DFT results

When ZnGa2HfS6 in C2/m is calculated with DFT (r2SCAN), the cell volume is 890.8 Å³ and the number of formula units Z is 4.
We ran DFT-PBE on NiAl3 in Pnma and found that its cell volume (Z = 4) is 235.6 Å³.
When Ti5V3C2N2 in Cm is calculated with PET-OMat-S (machine-learned potential), the cell volume (Z = 2) is 289.9 Å³.
We ran r²SCAN+U on BaEuFe2O5 in P4/mmm and found that its cell volume (9 atoms) is 118.4 Å³.
When Sr2RhCu in R3m is calculated with DFT (r2SCAN), the cell volume (hexagonal axes) is 374.4 Å³ and the number of formula units Z is 3.
We ran DFT (LDA) on In2Ga2Se2STe in Cm and found that its cell volume is 423.8 Å³ and its number of atoms in the cell is 16.
When L12 NbRh3 is calculated with WC, the cell volume is 57.51 Å³ and the number of atoms in the cell is 4.
We ran DFT (r2SCAN) on FeRhPtGa in I-4m2 and found that its cell volume is 110.9 Å³, its number of atoms in the cell is 8 and its volume per atom is 13.86 Å³.
When Mn5Ga3 in P63/mcm is calculated with PET-OMat-S (machine-learned potential), the cell volume is 224.3 Å³ and the number of formula units Z is 2.
We ran DFT-PBEsol on GeSi2C2Sn in I-4m2 and found that its cell volume is 183.6 Å³, its number of formula units Z is 2 and its volume per atom is 15.30 Å³.
We ran mBEEF on WRu3Ge4 in R3 and found that its cell volume (hexagonal axes) is 340.3 Å³, its number of atoms in the cell is 24 and its volume per atom is 14.18 Å³.
When SnPtO4 in Cmmm is calculated with DFT (LDA), the cell volume (12 atoms) is 136.5 Å³.